{"compound": "Y3RhIrPtZn3", "space_group": "P-6", "method": "r2SCAN", "Re(ε) at 633 nm": -4.4, "imaginary part of the dielectric function at 633 nm": 16}
{"compound": "Pd5CuZn2", "space_group": "Pbam", "method": "r2SCAN", "Re(ε) at 633 nm": -6.6, "imaginary part of the dielectric function at 633 nm": 18}
{"compound": "Pd5PtZn6", "space_group": "Immm", "method": "r2SCAN", "Re(ε) at 633 nm": -6.8, "imaginary part of the dielectric function at 633 nm": 9.2}
{"compound": "Au9Pd2Sr3", "space_group": "Immm", "method": "r2SCAN", "Re(ε) at 633 nm": -2.5, "imaginary part of the dielectric function at 633 nm": 12}
{"compound": "PrZn3", "space_group": "Pnma", "method": "r2SCAN", "Re(ε) at 633 nm": -0.57, "imaginary part of the dielectric function at 633 nm": 23}
{"compound": "AgMgSc2", "space_group": "P4/mmm", "method": "r2SCAN", "Re(ε) at 633 nm": -3.0, "imaginary part of the dielectric function at 633 nm": 14}
{"compound": "Rh4YZn3", "space_group": "P4/mmm", "method": "r2SCAN", "Re(ε) at 633 nm": 1.3, "imaginary part of the dielectric function at 633 nm": 21}
{"compound": "Ba8Ag2Au3", "space_group": "Cmmm", "method": "r2SCAN", "Re(ε) at 633 nm": -4.1, "imaginary part of the dielectric function at 633 nm": 3.9}
{"compound": "Ag5Ga2Sn2", "space_group": "P-1", "method": "r2SCAN", "Re(ε) at 633 nm": -17, "imaginary part of the dielectric function at 633 nm": 28}
{"compound": "Ag8Ga4In", "space_group": "C2/m", "method": "r2SCAN", "Re(ε) at 633 nm": -23, "imaginary part of the dielectric function at 633 nm": 17}
{"compound": "AlF9K3Li2", "space_group": "P-3m1", "method": "r2SCAN", "Re(ε) at 633 nm": 1.3, "imaginary part of the dielectric function at 633 nm": 0.04}
{"compound": "Ba3Ga3Pd", "space_group": "Cmcm", "method": "r2SCAN", "Re(ε) at 633 nm": 2.3, "imaginary part of the dielectric function at 633 nm": 15}
{"compound": "La2Pd5Ge2", "space_group": "P4/mmm", "method": "r2SCAN", "Re(ε) at 633 nm": -2.3, "imaginary part of the dielectric function at 633 nm": 20}
{"compound": "B2Co5P", "space_group": "I4/mcm", "method": "r2SCAN", "imaginary part of the dielectric function at 633 nm": 20}
{"compound": "Ca3MgRh", "space_group": "C2/m", "method": "r2SCAN", "Re(ε) at 633 nm": -6.1, "imaginary part of the dielectric function at 633 nm": 8.3}
{"compound": "orthorhombic tungsten diphosphide", "method": "r2SCAN", "Re(ε) at 633 nm": 19, "imaginary part of the dielectric function at 633 nm": 15}